{"compound": "Rh2MnPb", "space_group": "Fm-3m", "method": "r²SCAN", "CIELAB lightness L*": 74, "a* value": 2, "b* value": 4, "C* value in CIELAB color space": 4}
{"compound": "CuAu5", "space_group": "P-62m", "method": "r²SCAN", "first-neighbor distance r(Au–Au) [Å]": 2.79, "shortest Cu–Au bond length [Å]": 2.86}
{"compound": "Mg2SbN", "space_group": "R-3m", "method": "r²SCAN", "DOS(EF) [per eV per atom]": 0.10}
{"compound": "Nb12MoO33", "space_group": "P1", "method": "r²SCAN", "remark": "signs depend on the cell's orientation", "Pockels tensor component r63 [pm/V]": 0.11, "Pockels tensor component r52 [pm/V]": 0.08, "Pockels tensor component r61 [pm/V]": 0.05, "Pockels tensor component r12 [pm/V]": 0.03, "Pockels tensor component r42 [pm/V]": 0.02, "Pockels tensor component r32 [pm/V]": -0.02}